Q: What does r2SCAN+rVV10 give for the cotunnite-type calcium dihydride (100) surface in Pnma, orthorhombic?
A: The surface energy σ is 0.73 J m-2.

Task: estimate the PET-MAD-S 1.6 (machine-learned potential) result for the zinc-blende aluminium arsenide (110) surface (10.1 Å film).
Answer: surface energy σ 0.84 J m-2

Q: What does DFT (PBEsol) give for the (110) surface of WNiIr2 in Cmcm (no spin)?
A: The surface energy σ is 2.92 J m-2.

Q: What does PET-MAD-S 1.6+D3(BJ) (machine-learned potential) give for the As1 Ga3 P2 (010) surface in Imm2, orthorhombic (17.5 Å film)?
A: The surface energy σ is 1.03 J m-2.

Q: What does MEAM (force field) give for the (001) face of Co2Ni3 intermetallic in Immm, orthorhombic (18.4 Å film)?
A: The surface energy σ is 2.04 J m-2.

Task: estimate the DFT (PBEsol) result for the (100) face of LiCuBr2 (lithium copper bromide) in Pmn21, orthorhombic (6.0 Å film).
Answer: surface energy σ 0.12 J m-2

Q: What does DFT (r2SCAN) give for the MoSi2-type Ti2Pd (103) surface?
A: The surface energy σ is 1.92 J m-2.

Task: estimate the DFT (PBE) result for the (11-20) face of lanthanum yttriate (LaYO3) in P3m1, trigonal (7.6 Å film) (remark: doubtful: it includes the strain energy of another functional's geometry).
Answer: surface energy σ 1.01 J m-2

Q: What does DFT (PBE) give for the (110) surface of YAl2N3 in Cmc21 (5.0 Å film) (remark: doubtful: it includes the strain energy of another functional's geometry)?
A: The surface energy σ is 1.51 J m-2.

Task: estimate the DFT (PBEsol) result for the (10-10) face of YAgSi (yttrium silver silicide) in P-62m, hexagonal (12.0 Å film).
Answer: surface energy σ 1.67 J m-2

Q: What does PET-OMat-S (machine-learned potential) give for the (110) face of Mn2ZnAl intermetallic in P4/mmm, tetragonal (3.9 Å film)?
A: The surface energy σ is 1.64 J m-2.

Task: estimate the AM05 result for the (001) face of CoNiSi2 (cobalt nickel silicide) in P21, monoclinic (13.3 Å film) (remark: doubtful: it includes the strain energy of another functional's geometry).
Answer: surface energy σ 1.72 J m-2

Q: What does DFT (r2SCAN) give for the (01-11) face of KNdBe4P4 (potassium neodymium beryllium phosphide) in P-3m1, trigonal?
A: The surface energy σ is 0.63 J m-2.

Q: What does DFT (r2SCAN) give for the (10-10) face of Hf2IrPt5 intermetallic in P-62m, hexagonal?
A: The surface energy σ is 2.38 J m-2.

Q: What does r2SCAN+rVV10 give for the Bi2 Cl2 O4 Si1 (100) surface in C2/c, monoclinic?
A: The surface energy σ is 0.30 J m-2.

Task: estimate the DFT (r2SCAN) result for the (100) face of PdHg2 intermetallic in P4/mmm, tetragonal (another cut).
Answer: surface energy σ 0.60 J m-2

Q: What does DFT-LDA give for the (100) face of rutile (titania) (11.6 Å film) (remark: doubtful: it includes the strain energy of another functional's geometry)?
A: The surface energy σ is 1.06 J m-2.
In the lab, TiO2 (rutile, P42/mnm) shows a mean surface energy of 2.2 J/m² (calorimetry).

Task: estimate the r2SCAN+rVV10 result for the (001) surface of Ti4Re3HgBi in I4mm.
Answer: surface energy σ 0.33 J m-2

Q: What does DFT (r2SCAN) give for the (100) face of CaNiGe (calcium nickel germanide) in Pnma, orthorhombic (no spin)?
A: The surface energy σ is 0.90 J m-2.

Q: What does DFT (PBE) give for the (001) face of CsCu4Au6 intermetallic in P4/mmm, tetragonal?
A: The surface energy σ is 0.19 J m-2.

Q: What does r2SCAN+rVV10 give for the (211) surface of LiZn4Po5 in I-4?
A: The surface energy σ is 0.35 J m-2.

Task: estimate the r2SCAN+rVV10 result for the (130) surface of YAu in Cmcm.
Answer: surface energy σ 1.45 J m-2

Task: estimate the r2SCAN+rVV10 result for the (0001) surface of LaAuSb in P63/mmc.
Answer: surface energy σ 1.28 J m-2

Task: estimate the DFT (PBE) result for the (100) face of CoBe3 intermetallic in Pm-3m, cubic (no spin).
Answer: surface energy σ 2.36 J m-2